Cu₂CdO₄ in I4₁/a, No. 88 was studied in r2SCAN+U, where its density equals 6.75 g/cm³ and its energy above competing phases equals -3 meV/atom.